Computed values

- YPd6Ge4 (P-6m2): r²SCAN interband ε2 (3 eV) 11, interband ε2 (5 eV) 7.8
- La3Ag3Au (Imm2, #44): r²SCAN magnetisation 0.032 T, spin polarisation at Fermi level -16 %
- NbTiS4 (P-1, #2): r²SCAN+D3(BJ) density of states within about 0.4 eV of the Fermi level 0.456 states/eV per atom, highest zone-centre vibration of the computed cell 402.8 cm⁻¹
- La8Ir3PdTe4 (R-3m, #166): r²SCAN+rVV10 states at the Fermi level 0.80 per eV per atom